rev-vdW-DF2 run on ZnBi2Te in R3m finished: unit cell volume (hexagonal axes) = 408.9 Å³, number of formula units Z = 3